Compound, Symmetry, Functional, Remark, CBM effective mass [mₑ]
BiTeSe, C2/m, r2SCAN+rVV10, -, 0.21
MnI2, C2/m, r2SCAN+D3(BJ), doubtful, 1.28
tetragonal SnAlAgO4, I-4, r2SCAN, doubtful: the gap is so narrow that the bands may be inverted, 1.07
Rb2LiPa2Se6, C2/m, r2SCAN+rVV10, -, 7.50